KMg₂BiTe (I4mm, #107) (temperature: 300) was studied in r²SCAN+rVV10, where its mean free path above which phonons carry half of the heat at 300 K (Boltzmann transport, r²SCAN) equals 12.1 nm.

Within r²SCAN, Pd₂O₃F₂ (C2/m, #12) (temperature: 300) is found to have a mean free path above which phonons carry half of the heat at 300 K (Boltzmann transport, r²SCAN) of 55.7 nm.

CaCo₂PtO₆ (Cmcm, #63) (temperature: 300) was studied in r²SCAN, where its mean free path above which phonons carry half of the heat at 300 K (Boltzmann transport, r²SCAN) equals 88.5 nm.